Computed values

r²SCAN run on NpNbC2 [R-3m, #166] finished: ⟨γ⟩_Wulff = 1.50 J m⁻², equilibrium crystal shape (ECS) flatness = 1, Wulff shape elongation = 1.06, formation energy at a particle size of 5 nm = -0.355 eV per atom
SevenNet-l3i5 (machine-learned potential) run on Sc2W2BC2 [P1], -0.8% biaxial strain in the (001) plane finished: volume per atom = 13.4 Å^3/atom
r²SCAN run on Sc2RhIrIn4 [Amm2, #38] finished: volume per atom = 20.3 Å^3/atom
r²SCAN run on Ca2NiB10 [Pbam, #55] finished: unscreened Drude plasma energy = 1.50 eV, lowest bare plasma energy over all polarisations = 1.14 eV, lowest volume plasmon energy Ep = 19.13 eV, solar absorptance of an opaque sample = 59 %, luminous transmittance T_lum for a 10 nm thin film = 28 %, width of the hyperbolic region = 0.12 eV
r2SCAN+rVV10 run on CaMgTl2I6 [Pm] finished: volume per atom = 38.8 Å^3/atom
r²SCAN run on Hf2MnFeIr2Al2 [P-4m2] finished: net magnetization = 0.27 μB/atom
r2SCAN+rVV10 run on C18H36F6N4NiO6S4 [P-1, #2] finished: hull distance = 233 meV atom⁻¹, cohesion energy = 4.23 eV per atom, crystallographic density Dx = 1.77 g/cm3
r²SCAN run on IrAsP [P2_1/c, #14] finished: binding energy Eb of the Frohlich hole polaron = 7 meV, binding energy Eb of the Frohlich electron polaron = 12 meV
r²SCAN run on ordered Hf0.875Zr0.125O2 [I-4m2, #119] finished: ωLO,max = 727 1/cm
r2SCAN+U run on Cu2ZnNiO5 [P2/m, #10] finished: volume per atom = 9.9 Å^3/atom
r2SCAN with the coupling to phonons run on PmPt2B2C [I4/mmm, #139] finished: r2SCAN Sommerfeld coefficient = 4.24 mJ/(mol K²)
r²SCAN run on AcGe3 [P63/mmc], interstitial H finished: E_bind (single H interstitial) = -0.61 eV, relaxation volume Ω_rel of an interstitial hydrogen atom = 7.2 Å³, change in total cell magnetisation on addition of one hydrogen atom = 0.00 μB
r2SCAN+rVV10 run on NaV5Te8 [Cm, #8] finished: number of electrons in occupied 3d states per V atom = 3.8, V 3d-band center vs. VBM (occupied states) = -1.66 eV, number of electrons in occupied 5s states per Te atom = 1.8, Te 5s-band center vs. VBM (occupied states) = -11.32 eV, number of electrons in occupied 5p states per Te atom = 4.5, Te 5p-band center vs. VBM (occupied states) = -2.98 eV
r2SCAN+rVV10 run on PmPuBr5 [P2_1/m, #11] (remark: 4f levels left out) finished: hull distance = 0.0 meV atom⁻¹, crystallographic density Dx = 6.10 g/cm3, total magnetic moment μ_tot excluding 4f electrons = 6 μB per formula unit
HSE06 run on NaSmS2 [R-3m, #166], mobile electrons finished: thermoelectric power (TEP) at 600 K with doping of 1e+18 per cubic centimetre = -618 μV K⁻¹, thermoelectric power (TEP) at 600 K with doping of 1e+19 per cubic centimetre = -420 μV K⁻¹, thermoelectric power (TEP) at 600 K with doping of 1e+20 per cubic centimetre = -228 μV K⁻¹, thermoelectric power (TEP) at 600 K with doping of 1e+21 per cubic centimetre = -79 μV K⁻¹
r2SCAN+SOC run on ZrPdGe [Pnma, #62], holes (remark: The undoped crystal's own electrons and holes change the coefficient by 10 μV/K or more up to 10²⁰ per cm³ at 300 K, up to 10²¹ at 600 K and up to 10²¹ at 900 K, and the second set's often at heavier doping and lower temperature too. Those values, of which some even have their sign reversed, hang on the overlap, and on giving electrons and holes the same relaxation time. HSE06 gives these bands no gap) finished: thermoelectric power (TEP) at 600 K with doping of 1e+18 per cubic centimetre = -21 μV K⁻¹, thermoelectric power (TEP) at 600 K with doping of 1e+19 per cubic centimetre = -19 μV K⁻¹, thermoelectric power (TEP) at 600 K with doping of 1e+20 per cubic centimetre = -2 μV K⁻¹, thermoelectric power (TEP) at 600 K with doping of 1e+21 per cubic centimetre = 77 μV K⁻¹
r²SCAN run on Hf2CoN [Cmcm, #63], -1.6% uniaxial strain along [010] finished: unit-cell parameter a = 3.142 angstrom, unit-cell parameter b = 15.54 angstrom, c lattice constant = 4.490 angstrom, crystallographic density Dx = 13.03 g/cm3, average nearest-neighbor distance = 2.304 angstrom, minimum first-shell coordination distance d_min of Co = 2.473 angstrom
r2SCAN with HSE06 band edges run on ZrSi2 contact to Si(001), with Mo segregated at the interface (remark: this method failed its lab check) finished: Ec − EF at the interface = 0.25 eV, EF − Ev at the interface = 0.87 eV
r²SCAN run on TiTaNb2 [P4/mmm, #123] finished: minimum Ta–Nb interatomic distance = 2.84 angstrom, minimum Ti–Nb interatomic distance = 2.87 angstrom
r2SCAN+rVV10 run on C14H20FNOS [P21] finished: hull distance = 174 meV atom⁻¹, cohesion energy = 4.56 eV per atom, crystallographic density Dx = 1.35 g/cm3
r²SCAN run on CmPS3 [P2_1/m, #11] finished: crystallographic density Dx = 6.00 g/cm3, energy relative to the most stable decomposition products = 75 meV atom⁻¹, cohesion energy = 4.44 eV per atom
r2SCAN+rVV10 run on amorphous Al–Te–O (3.7 at.% Al, 30.2 at.% Te and 66 at.% O) (remark: a learned potential made the glass) finished: dens. = 5.335 g/cm3, elastic modulus = 45.835 GPa, mean cationic coordination number ⟨CN⟩ = 4.005, bond length (mean) = 1.932 angstrom, formation energy E_f = -1.281 eV per atom
r2SCAN+U run on ZnNiSi2O6 [C2/c] finished: enthalpy of formation = -2.44 eV per atom
r²SCAN run on Gd4Zr3O12 [P1], at 300 K finished: median mean free path Λ of thermal energy carriers = 28 nm, median group velocity vg of the heat carriers = 3.1 km s⁻¹, median lifetime of heat-carrying phonons = 7.8 ps
PBEsol run on NbRuCu4 [F-43m, #216] finished: ν_VRH = 0.325, longitudinal sound velocity vl (polycrystalline) = 5.777 km s⁻¹, polycrystalline shear wave velocity = 2.945 km s⁻¹, Debye temperature from elastic constants = 424.0 K
HSE06+SOC run on SrAl4Sb2O12 [I4/m, #87], mobile electrons finished: thermoelectric power (TEP) at 300 K with doping of 1e+18 per cubic centimetre = -383 μV K⁻¹, thermoelectric power (TEP) at 300 K with doping of 1e+19 per cubic centimetre = -195 μV K⁻¹, thermoelectric power (TEP) at 300 K with doping of 1e+20 per cubic centimetre = -60 μV K⁻¹
r2SCAN shifted to the HSE06 gap run on Ga8SbAs7 [F-43m] finished: linear absorption coefficient (direct transitions, 589 nm) = 5.2 per μm, ideal solar cell efficiency for a 0.5 μm thick absorber with direct absorption only = 26.8 %
r2SCAN+U run on strontium molybdate(IV) [C2/m, #12] finished: net magnetization = 0.00 μB/atom
r2SCAN+rVV10 with HSE06 band edges run on bilayer with CF on top of BiOI (remark: this method failed a lab check: barrier for holes) finished: hole barrier from BiOI into CF = 2.28 eV
r²SCAN run on LaMnN2 [C2] finished: crystallographic density Dx = 6.20 g/cm3, energy relative to the most stable decomposition products = 19 meV atom⁻¹, cohesion energy = 5.31 eV per atom
r2SCAN shifted to the HSE06 gap+SOC run on Cs4Mg2PbSn [Amm2, #38] finished: long-wavelength index of refraction = 3.30, electronic part of the relative permittivity (εel) = 10.9, n at 589 nm = 2.65, optical anisotropy Δn in the long-wavelength limit = 0.619, birefringence (λ = 589 nm) = 0.415, direct absorption onset at α = 1 μm⁻¹ = 0.77 eV
r²SCAN run on YRh2Ga3 [P6/mmm] finished: DOS at the Fermi level = 0.57 per eV per atom